First-principles data

## Ti4CoZn (space group P4/mmm, tetragonal)
r²SCAN results
G-modulus: 68.5 GPa
modulus of elasticity: 175 GPa
Poisson ratio: 0.28
volumetric mass density: 5.73 g/cm^3
bulk modulus of elasticity: 130 GPa
universal elastic anisotropy (AU): 0.95

## Ir3Zn5 (space group Cmmm)
r²SCAN results
G-modulus: 65.7 GPa
modulus of elasticity: 177 GPa
Poisson ratio: 0.35
volumetric mass density: 13.7 g/cm^3
bulk modulus of elasticity: 193 GPa
universal elastic anisotropy (AU): 1.2

## MgCu5Ga2 (space group P4/mmm, tetragonal)
r²SCAN results
G-modulus: 42.6 GPa
modulus of elasticity: 114 GPa
Poisson ratio: 0.34
volumetric mass density: 7.70 g/cm^3
bulk modulus of elasticity: 119 GPa
universal elastic anisotropy (AU): 6.4

## BaCaV2O7 (space group Pnma, orthorhombic)
r²SCAN results
G-modulus: 23.4 GPa
modulus of elasticity: 61.5 GPa
Poisson ratio: 0.31
volumetric mass density: 3.91 g/cm^3
bulk modulus of elasticity: 53.9 GPa
universal elastic anisotropy (AU): 0.21

## Y4AsPS2 (space group P2/m)
r²SCAN results
G-modulus: 60.3 GPa
modulus of elasticity: 148 GPa
Poisson ratio: 0.23
volumetric mass density: 4.85 g/cm^3
bulk modulus of elasticity: 90.1 GPa
universal elastic anisotropy (AU): 0.64

## V4Rh5Pt4 (space group I4/m, tetragonal)
r²SCAN results
G-modulus: 115 GPa
modulus of elasticity: 300 GPa
Poisson ratio: 0.30
volumetric mass density: 13.7 g/cm^3
bulk modulus of elasticity: 253 GPa
universal elastic anisotropy (AU): 0.59

## As2Te2S (space group R-3m)
LDA results
G-modulus: 29 GPa
modulus of elasticity: 70 GPa

## Zr3In (space group Pm-3n)
r²SCAN results
G-modulus: 53.8 GPa
modulus of elasticity: 137 GPa
Poisson ratio: 0.27
volumetric mass density: 7.18 g/cm^3
bulk modulus of elasticity: 101 GPa
universal elastic anisotropy (AU): 0.20

## Ca12Al14O33 (space group I-4, tetragonal)
r²SCAN results
G-modulus: 53.7 GPa
modulus of elasticity: 138 GPa
Poisson ratio: 0.28
volumetric mass density: 2.69 g/cm^3
bulk modulus of elasticity: 105 GPa
universal elastic anisotropy (AU): 0.03
experiment: Ca12Al14O33 (cubic, I-43d): density = 2.69 g/cm³ (may contain some hydroxyl)

## Mg2ZnAsN (space group P4/mmm, tetragonal)
r²SCAN results
G-modulus: 67.7 GPa
modulus of elasticity: 166 GPa
Poisson ratio: 0.23
volumetric mass density: 4.65 g/cm^3
bulk modulus of elasticity: 102 GPa
universal elastic anisotropy (AU): 0.08

## Nb2RhS6 (space group C2/m, monoclinic)
r2SCAN+rVV10 results
G-modulus: 30.2 GPa
modulus of elasticity: 75.3 GPa
Poisson ratio: 0.24
volumetric mass density: 4.63 g/cm^3
bulk modulus of elasticity: 35.6 GPa
universal elastic anisotropy (AU): 4.4

## Na3PaF8 (space group I4/mmm, tetragonal)
r²SCAN results
G-modulus: 24 GPa
modulus of elasticity: 63 GPa

## CaLaPd5Ga2 (space group P4/mmm, tetragonal)
r²SCAN results
G-modulus: 36.1 GPa
modulus of elasticity: 96.9 GPa
Poisson ratio: 0.34
volumetric mass density: 8.39 g/cm^3
bulk modulus of elasticity: 101 GPa
universal elastic anisotropy (AU): 0.23

## Sc2HfRu3 (space group P-3m1)
r²SCAN results
G-modulus: 75.3 GPa
modulus of elasticity: 197 GPa
Poisson ratio: 0.31
volumetric mass density: 9.63 g/cm^3
bulk modulus of elasticity: 172 GPa
universal elastic anisotropy (AU): 0.43

## AgHg3Cd8Se12 (space group P1, triclinic)
r2SCAN+rVV10 results
G-modulus: 10 GPa
modulus of elasticity: 29 GPa

## Sr3Ca5Mn5Ti3O24 (space group P1, triclinic)
r2SCAN+U results
G-modulus: 108 GPa
modulus of elasticity: 272 GPa
Poisson ratio: 0.26
volumetric mass density: 4.81 g/cm^3
bulk modulus of elasticity: 188 GPa
universal elastic anisotropy (AU): 0.04